r2SCAN with HSE06 band edges gives interstitial H in Aurivillius-phase SrBi2Ta2O9 (space group Cmc21) (remark: further charges may be stable) an ε(+/−) − E$_{v}$ of 3.74 eV and an E$_{c}$ − ε(+/−) of 0.01 eV. r²SCAN gives intermetallic Sc$_{8}$PtAu$_{2}$ (space group C2/m) a formation energy per atom of -0.6 eV per atom. SevenNet-l3i5 (machine-learned potential) gives intermetallic Au$_{3}$AgSn$_{4}$ (space group R3) (remark: without LO-TO splitting) a highest phonon wavenumber at q = 0 (without LO–TO splitting) of 110 cm^-1. r2SCAN+rVV10 gives Pb$_{4}$O$_{2}$SBr$_{2}$ (space group C2/m) a m$_{e}$* of 0.29 mₑ. r²SCAN predicts that the rubidium magnesium zinc fluoride RbMgZnF$_{6}$ (space group Imma) has a μ_Zn of 0.29 Bohr magnetons. r2SCAN shifted to the HSE06 gap predicts that the rubidium silver indium fluoride RbAgInF$_{6}$ (space group C2) has a principal refractive index at 589 nm (axis inclined 37° to c) of 1.41, a RI at 589 nm (vibration direction 39° from a) of 1.51 and a refractive index at 589 nm for light polarized along b of 1.55. r²SCAN gives intermetallic La$_{5}$ZnIn$_{4}$ (space group P4/mmm) a bulk modulus B of 49.6 GPa. r²SCAN predicts that Ti$_{2}$Fe$_{2}$IrPdAl$_{2}$ (space group P-4m2) has a Pd 4d electron count per atom (filled states) of 9.2, a DOS-weighted average of E − E$_{F}$ over occupied Pd 4d states of -4.49 eV, an Al 3p electron count per atom (filled states) of 2.5 and a DOS-weighted average of E − E$_{F}$ over occupied Al 3p states of -3.58 eV. Stillinger-Weber (force field) gives Cd$_{2}$Hg$_{2}$Se$_{3}$S (space group C2) a transverse wave speed c$_{T}$ in a polycrystalline solid of 1.956 km s⁻¹ and a Debye temperature from elastic constants of 216.3 K. r2SCAN+U gives MnAlSiO$_{5}$ (space group Pnma) a shear modulus of 62 GPa and a Young's modulus (Y) of 161 GPa. r2SCAN+rVV10 with HSE06 band edges predicts that W vacancy in W3MoS8 (space group P-6m2) (site 1a at 0 0 0) has a zero-phonon line (ZPL) for electron capture at q = 0 of 0.95 eV, a Franck-Condon shift d$_{FC}$ for capture of an electron by a center of charge 0 of 0.06 eV, a photoluminescence peak energy for radiative recombination of a conduction-band electron with the defect in charge state 0 of 0.89 eV and a luminescence band width at 300 K for capture of an electron by the defect with charge 0 of 0.13 eV. r²SCAN predicts that intermetallic TaW$_{7}$ (space group P4/mmm) has an rms atomic displacement of tantalum per Cartesian direction at 0 K of 0.025 angstrom and an rms atomic displacement of tungsten per Cartesian direction at 0 K of 0.025 angstrom. r²SCAN gives intermetallic Pd$_{2}$TaAl (space group P4/mmm) a Pd-4d N(E$_{F}$) per eV per Pd atom of 0.30, a Ta-5d N(E$_{F}$) per eV per Ta atom of 1.01 and an Al-3p N(E$_{F}$) per eV per Al atom of 0.31. rVV10 predicts that TiReS3Se (space group P3m1) has a computed band gap of 0.0 eV. r²SCAN predicts that Ca$_{6}$N$_{3}$IF$_{2}$ (space group P-3m1) has an in-plane (ab) hole effective mass of 0.74 mₑ. PET-OMAD-S (machine-learned potential) gives intermetallic Ca$_{2}$Pd$_{3}$AgGa$_{4}$ (space group P-4m2) a formation energy per atom of -0.6 eV per atom. RPBE predicts that the strontium indium arsenide SrIn$_{2}$As$_{2}$ (space group P6$_{3}$/mmc) has an isotropic shear modulus of 26.3 GPa, a polycrystalline elastic modulus E of 64.1 GPa, an isotropic Poisson's ratio of 0.217, a second-order elastic constant C$_{11}$ of 73.6 GPa, a second-order elastic constant C$_{12}$ of 17.7 GPa and a second-order elastic constant C$_{13}$ of 20.5 GPa. r²SCAN gives the lead mercury tin telluride Pb$_{3}$HgSn$_{2}$Te$_{6}$ (space group Amm2) a lowest ω$_{opt}$(Γ) (< 0 if imaginary) of -35.63 cm^-1. r2SCAN+rVV10 predicts that AgSn$_{2}$SbSe$_{4}$ (space group P2/m) has a reflectance (λ = 450 nm) of 54 %, a reflectance (λ = 550 nm) of 58 %, a reflectance (λ = 633 nm) of 61 % and a reflectance (λ = 650 nm) of 61 %. r²SCAN predicts that VMnCoIr (space group Pmmm) has a volume per atom of 13 Å^3/atom. TM gives intermetallic NbRuCo$_{4}$ (space group F-43m) (remark: doubtful: it includes the strain energy of another functional's geometry) a formation energy per atom of -0.1 eV per atom. r²SCAN gives the calcium palladium antimonide CaPd$_{3}$Sb$_{2}$ (space group C2/m) a formation energy per atom of -0.7 eV per atom. HSE gives the strontium lanthanum niobium oxide Sr$_{2}$LaNbO$_{6}$ (space group Fm-3m) a computed band gap of 4.6 eV. r2SCAN shifted to the HSE06 gap predicts that PbMgHg2F8 (space group P2/m) has a long-wavelength limit of the optical refractive index n$_{∞}$ of 1.71, a high-frequency dielectric constant of 2.92, a n at 589 nm of 1.74, a Δn (long-wavelength limit) of 0.043, a birefringence Δn at 589 nm of 0.048 and a ν$_{d}$ of 31. r²SCAN gives Mo2Rh2Pt5 (space group C2/m) a Mo-4d N(E$_{F}$) per eV per Mo atom of 0.82, a Rh-4d N(E$_{F}$) per eV per Rh atom of 0.94 and a Pt-5d N(E$_{F}$) per eV per Pt atom of 0.68. r²SCAN gives ordered TiTa$_{0.5}$Nb$_{2.5}$ (space group I4/mmm) a magnetic moment of 0.0 μB/atom. r2SCAN+rVV10 gives C$_{12}$H$_{8}$N$_{4}$O (space group Fdd2) an energy above the convex hull of 351 meV per atom, a cohesive energy E$_{c}$ of 5.24 eV per atom and a density ρ of 1.43 g/cm³. r2SCAN+U gives Tl3CdFe2F9 (space group C2) a maximum spin moment within an atomic sphere of 3.45 Bohr magnetons, an average spin splitting within 1 eV below the valence band maximum of 0.006 eV, a splitting between spin-up and spin-down bands averaged over the bottom 1 eV of empty states of 0.064 eV and an energy of the lowest competing magnetic order relative to the lowest altermagnetic order of 1.1 meV per magnetic atom. r2SCAN with HSE06 band edges gives substitutional Cr on the Mg site in strontium magnesium hydride Sr$_{2}$MgH$_{6}$ (space group P-3m1) a luminescence band width at 300 K for capture of an electron by the defect with charge +4 of 0.70 eV. r2SCAN+rVV10 with dielectric-dependent hybrid r2SCAN band edges gives CuInSe$_{2}$(101) [I-42d] on top of ZnGeAs$_{2}$(101) [I-42d], fit 2 (remark: this method missed its lab check) a VBO (CuInSe$_{2}$ relative to ZnGeAs$_{2}$) of -0.55 eV and a CBO (CuInSe$_{2}$ relative to ZnGeAs$_{2}$) of -0.75 eV. r²SCAN predicts that the iridium palladium boride IrPd$_{3}$B$_{2}$ (space group C2/m) has a CIELAB lightness of 77, an a* coordinate in CIELAB color space of 1, a b* value of 3 and a C*$_{ab}$ of 3. r2SCAN+rVV10 predicts that diindium pentatelluride(I) has a bulk elastic modulus of 19 GPa.